Simulation summary

According to DFT (r2SCAN), antipovite (Cu5O10P2) has an electrons per atom (filled shells, Cu 3d) of 9.2, a band centre from the valence band top (filled shells, Cu 3d) of -2.13 eV, an electrons per atom (filled shells, P 3p) of 1.1, a band centre from the valence band top (filled shells, P 3p) of -6.28 eV, an electrons per atom (filled shells, O 2p) of 5.1 and a band centre from the valence band top (filled shells, O 2p) of -4.11 eV.
According to DFT (r2SCAN), As4CsH3O12 (P1, No. 1) has an electrons per atom (filled shells, Cs 5p) of 6.0, a band centre from the valence band top (filled shells, Cs 5p) of -4.82 eV, an electrons per atom (filled shells, H 1s) of 0.3, a band centre from the valence band top (filled shells, H 1s) of -6.28 eV, an electrons per atom (filled shells, As 4s) of 0.6 and a band centre from the valence band top (filled shells, As 4s) of -9.47 eV.
At the r2SCAN+U level, Cs2UCl2F4 (C2/m) shows an electrons per atom (filled shells, Cl 3p) of 5.6, a band centre from the valence band top (filled shells, Cl 3p) of -2.73 eV, an electrons per atom (filled shells, F 2p) of 5.5 and a band centre from the valence band top (filled shells, F 2p) of -4.63 eV.
According to DFT (r2SCAN), Ba3CuO9Ru2 (P21/m, No. 11) has an electrons per atom (filled shells, O 2p) of 5.1 and a band centre from the valence band top (filled shells, O 2p) of -2.93 eV.
At the DFT (r2SCAN) level, Ru4Sc11 (Fm-3m, No. 225) shows an electrons per atom (filled shells, Sc 3d) of 1.8, a band centre from the Fermi level (filled shells, Sc 3d) of -1.47 eV, an electrons per atom (filled shells, Ru 4d) of 7.6 and a band centre from the Fermi level (filled shells, Ru 4d) of -1.99 eV.
At the r2SCAN+U level, K2O4PuSr (P2/m, No. 10) shows an electrons per atom (filled shells, K 3p) of 5.9, a band centre from the valence band top (filled shells, K 3p) of -13.47 eV, an electrons per atom (filled shells, Pu 6d) of 1.4, a band centre from the valence band top (filled shells, Pu 6d) of -2.85 eV, an electrons per atom (filled shells, Pu 5f) of 4.8 and a band centre from the valence band top (filled shells, Pu 5f) of -1.06 eV.
At the DFT (r2SCAN) level, B2FeTa2 (P4/mbm, No. 127) shows an electrons per atom (filled shells, Ta 5d) of 4.0, a band centre from the Fermi level (filled shells, Ta 5d) of -3.31 eV, an electrons per atom (filled shells, Fe 3d) of 6.7, a band centre from the Fermi level (filled shells, Fe 3d) of -2.45 eV, an electrons per atom (filled shells, B 2p) of 2.7 and a band centre from the Fermi level (filled shells, B 2p) of -4.16 eV.
At the DFT (r2SCAN) level, Pd3Bi2S2 (I213) shows an electrons per atom (filled shells, S 3p) of 4.5 and a band centre from the Fermi level (filled shells, S 3p) of -4.01 eV.
At the DFT (r2SCAN) level, Pd3PtSi4 (Pm, No. 6) shows an electrons per atom (filled shells, Pd 4d) of 9.2, a band centre from the Fermi level (filled shells, Pd 4d) of -4.69 eV, an electrons per atom (filled shells, Pt 5d) of 8.9, a band centre from the Fermi level (filled shells, Pt 5d) of -4.98 eV, an electrons per atom (filled shells, Si 3p) of 2.7 and a band centre from the Fermi level (filled shells, Si 3p) of -4.67 eV.
According to DFT (r2SCAN), CrCuS4Zr (P2/m, No. 10) has an electrons per atom (filled shells, Cu 3d) of 9.7, a band centre from the valence band top (filled shells, Cu 3d) of -2.07 eV, an electrons per atom (filled shells, Cr 3d) of 4.7, a band centre from the valence band top (filled shells, Cr 3d) of -2.74 eV, an electrons per atom (filled shells, Zr 4d) of 2.7 and an electrons per atom (filled shells, S 3p) of 4.7.
At the DFT (r2SCAN) level, CaLaPd5Sn2 (P4/mmm, No. 123) shows an electrons per atom (filled shells, Sn 5s) of 1.4, a band centre from the Fermi level (filled shells, Sn 5s) of -8.11 eV, an electrons per atom (filled shells, Sn 5p) of 3.1 and a band centre from the Fermi level (filled shells, Sn 5p) of -3.05 eV.
According to DFT (r2SCAN), MgGaAlF6 (P312) has an electrons per atom (filled shells, Ga 4s) of 1.9, a band centre from the valence band top (filled shells, Ga 4s) of -1.13 eV, an electrons per atom (filled shells, Ga 4p) of 0.4, a band centre from the valence band top (filled shells, Ga 4p) of -4.15 eV, an electrons per atom (filled shells, Al 3p) of 0.5 and a band centre from the valence band top (filled shells, Al 3p) of -5.09 eV.
According to r2SCAN+rVV10, Rb2LiTlBr5 (Cmc21) has an electrons per atom (filled shells, Rb 4p) of 6.0, a band centre from the valence band top (filled shells, Rb 4p) of -9.98 eV, an electrons per atom (filled shells, Tl 6s) of 1.6, a band centre from the valence band top (filled shells, Tl 6s) of -4.83 eV, an electrons per atom (filled shells, Tl 6p) of 1.2 and an electrons per atom (filled shells, Br 4p) of 5.6.
At the r2SCAN+rVV10 level, C12H16Br2CuN2O3 (P-1, No. 2) shows an electrons per atom (filled shells, C 2p) of 2.7, a band centre from the valence band top (filled shells, C 2p) of -5.41 eV, an electrons per atom (filled shells, O 2p) of 4.8, a band centre from the valence band top (filled shells, O 2p) of -4.71 eV, an electrons per atom (filled shells, Br 4p) of 5.6 and a band centre from the valence band top (filled shells, Br 4p) of -1.10 eV.
According to DFT (r2SCAN), Rh9V2Zn (P4/mmm, No. 123) has an electrons per atom (filled shells, V 3d) of 3.7, a band centre from the Fermi level (filled shells, V 3d) of -2.38 eV, an electrons per atom (filled shells, Rh 4d) of 8.2, a band centre from the Fermi level (filled shells, Rh 4d) of -2.97 eV, an electrons per atom (filled shells, Zn 3d) of 10 and a band centre from the Fermi level (filled shells, Zn 3d) of -7.06 eV.
According to DFT (r2SCAN), O3PdSr (R-3c, No. 167) has an electrons per atom (filled shells, Pd 4d) of 7.9, a band centre from the valence band top (filled shells, Pd 4d) of -3.84 eV, an electrons per atom (filled shells, O 2p) of 5.0 and a band centre from the valence band top (filled shells, O 2p) of -2.46 eV.
At the DFT (r2SCAN) level, Cu3La2RhSb4 (P-4m2, No. 115) shows an electrons per atom (filled shells, Cu 3d) of 9.7, a band centre from the Fermi level (filled shells, Cu 3d) of -3.60 eV, an electrons per atom (filled shells, Sb 5s) of 1.6, a band centre from the Fermi level (filled shells, Sb 5s) of -9.99 eV, an electrons per atom (filled shells, Sb 5p) of 3.6 and a band centre from the Fermi level (filled shells, Sb 5p) of -3.70 eV.
According to DFT (r2SCAN), RbLiScF5 (C2/c) has an electrons per atom (filled shells, Rb 4p) of 6.0, a band centre from the valence band top (filled shells, Rb 4p) of -6.25 eV, an electrons per atom (filled shells, Sc 3d) of 1.0, a band centre from the valence band top (filled shells, Sc 3d) of -1.82 eV, an electrons per atom (filled shells, F 2p) of 5.7 and a band centre from the valence band top (filled shells, F 2p) of -1.03 eV.
At the DFT (r2SCAN) level, Cu4Mn (I4/m, No. 87) shows an electrons per atom (filled shells, Mn 3d) of 5.6, a band centre from the Fermi level (filled shells, Mn 3d) of -3.12 eV, an electrons per atom (filled shells, Cu 3d) of 9.8 and a band centre from the Fermi level (filled shells, Cu 3d) of -3.17 eV.
According to DFT (r2SCAN), PdScSi (Pnma, No. 62) has an electrons per atom (filled shells, Sc 3d) of 1.8, a band centre from the Fermi level (filled shells, Sc 3d) of -2.14 eV, an electrons per atom (filled shells, Pd 4d) of 9.2, a band centre from the Fermi level (filled shells, Pd 4d) of -4.03 eV, an electrons per atom (filled shells, Si 3p) of 3.2 and a band centre from the Fermi level (filled shells, Si 3p) of -3.10 eV.
According to r2SCAN+rVV10, Ag3Ba2PdSb4 (P-4m2, No. 115) has an electrons per atom (filled shells, Sb 5s) of 1.8, a band centre from the Fermi level (filled shells, Sb 5s) of -9.43 eV, an electrons per atom (filled shells, Sb 5p) of 4.0 and a band centre from the Fermi level (filled shells, Sb 5p) of -2.85 eV.
At the DFT (r2SCAN) level, CuRhSnZr (F-43m, No. 216) shows an electrons per atom (filled shells, Sn 5s) of 1.3, a band centre from the Fermi level (filled shells, Sn 5s) of -8.61 eV, an electrons per atom (filled shells, Sn 5p) of 3.1 and a band centre from the Fermi level (filled shells, Sn 5p) of -3.70 eV.
According to r2SCAN+rVV10, KTl2TbCl6 (P21/c) has an electrons per atom (filled shells, Cl 3p) of 5.5 and a band centre from the valence band top (filled shells, Cl 3p) of -1.59 eV.
At the r2SCAN+rVV10 level, Cu2Se4SnSr (I222, No. 23) shows an electrons per atom (filled shells, Cu 3d) of 9.8, a band centre from the valence band top (filled shells, Cu 3d) of -2.33 eV, an electrons per atom (filled shells, Sn 5s) of 1.3, a band centre from the valence band top (filled shells, Sn 5s) of -9.28 eV, an electrons per atom (filled shells, Sn 5p) of 2.1 and an electrons per atom (filled shells, Se 4p) of 4.8.
At the r2SCAN+rVV10 level, AgSe6Tl3Zr2 (C2/m, No. 12) shows an electrons per atom (filled shells, Tl 6s) of 1.8, a band centre from the valence band top (filled shells, Tl 6s) of -5.24 eV, an electrons per atom (filled shells, Tl 6p) of 1.0, an electrons per atom (filled shells, Ag 4d) of 9.9, a band centre from the valence band top (filled shells, Ag 4d) of -3.71 eV and an electrons per atom (filled shells, Zr 4d) of 2.6.
At the DFT (r2SCAN) level, BaCuLuSSe2 (Cmcm, No. 63) shows an electrons per atom (filled shells, Ba 5p) of 6.0, a band centre from the valence band top (filled shells, Ba 5p) of -13.13 eV, an electrons per atom (filled shells, Lu 5d) of 2.0, an electrons per atom (filled shells, Lu 4f) of 14, a band centre from the valence band top (filled shells, Lu 4f) of -4.81 eV and an electrons per atom (filled shells, Cu 3d) of 9.7.
According to DFT (r2SCAN), MgNi4Ga8 (I4/mmm) has an electrons per atom (filled shells, Ni 3d) of 8.9, a band centre from the Fermi level (filled shells, Ni 3d) of -2.36 eV, an electrons per atom (filled shells, Ga 4s) of 1.1, a band centre from the Fermi level (filled shells, Ga 4s) of -7.23 eV, an electrons per atom (filled shells, Ga 4p) of 2.3 and a band centre from the Fermi level (filled shells, Ga 4p) of -4.57 eV.
At the DFT (r2SCAN) level, Cu3MgScSe4 (P-43m, No. 215) shows an electrons per atom (filled shells, Cu 3d) of 9.8, a band centre from the valence band top (filled shells, Cu 3d) of -1.72 eV, an electrons per atom (filled shells, Sc 3d) of 2.0, an electrons per atom (filled shells, Se 4p) of 5.0 and a band centre from the valence band top (filled shells, Se 4p) of -3.42 eV.
At the DFT (r2SCAN) level, Ag4CaF7 (P-1, No. 2) shows an electrons per atom (filled shells, Ag 4d) of 9.8, a band centre from the Fermi level (filled shells, Ag 4d) of -1.90 eV, an electrons per atom (filled shells, F 2p) of 5.7 and a band centre from the Fermi level (filled shells, F 2p) of -3.81 eV.
At the DFT (r2SCAN) level, BPd2 (Pnnm, No. 58) shows an electrons per atom (filled shells, Pd 4d) of 9.1, a band centre from the Fermi level (filled shells, Pd 4d) of -3.65 eV, an electrons per atom (filled shells, B 2p) of 2.3 and a band centre from the Fermi level (filled shells, B 2p) of -4.78 eV.
At the DFT (r2SCAN) level, Au2CLa6Rh (P21/c, No. 14) shows an electrons per atom (filled shells, Au 5d) of 9.5, a band centre from the Fermi level (filled shells, Au 5d) of -4.91 eV, an electrons per atom (filled shells, C 2p) of 3.1 and a band centre from the Fermi level (filled shells, C 2p) of -1.80 eV.
At the r2SCAN+U level, Ni2O8Pd3 (C2/m, No. 12) shows an electrons per atom (filled shells, Ni 3d) of 8.2, a band centre from the valence band top (filled shells, Ni 3d) of -3.27 eV, an electrons per atom (filled shells, Pd 4d) of 7.9, a band centre from the valence band top (filled shells, Pd 4d) of -4.04 eV, an electrons per atom (filled shells, O 2p) of 4.9 and a band centre from the valence band top (filled shells, O 2p) of -3.63 eV.